DFT results

Compound; Space group; System; Functional; Remark; me* [m_e]
trigonal Cs2YLuS4; P-3m1; -; DFT-r2SCAN; -; 0.50
cubic GeHfO3; Pm-3m; -; DFT-HSE06; -; 0.30
orthorhombic HgZn4S3Se2; Imm2; -; vdW-DF-cx; -; 0.11
triclinic C8H8OS2; P-1; +1.5% (001) biaxial strain; TASK; -; 5.83
monoclinic C22F14; P21/c; -3% (010) biaxial strain; r²SCAN+D3(BJ); -; 2.23
monoclinic Ag2PuCl6; C2/m; -; PBEsol+U+D4; doubtful; 4.50
Pt2SnS6; C2/m; -; r²SCAN+rVV10; -; 0.76
monoclinic Pb5Zr3Ti2O15; Cm; -; DFT-r2SCAN; -; 2.30
monoclinic C6H6N2OS2; P21; -; r²SCAN+rVV10; -; 14.00
trigonal CoS2O6F2; P-3; -; r²SCAN+U+rVV10; -; 20.00
triclinic C6H6TlIO2; P-1; at the lattice parameters of C6H6AlIO2; rVV10; -; 0.91
rhombohedral AcCd2BiO6; R3; -2.4% (0001) biaxial strain; mBJ; -; 0.44
monoclinic FrZnBr3; C2/m; -; r²SCAN+rVV10; -; 0.34
trigonal ScCrPoO6; P-31c; -; DFT-r2SCAN; -; 7.40
monoclinic Mn2TiO6; C2/m; -; r²SCAN+U+rVV10; -; 2.70
triclinic AgMgF6; P-1; -; DFT-r2SCAN; -; 13.00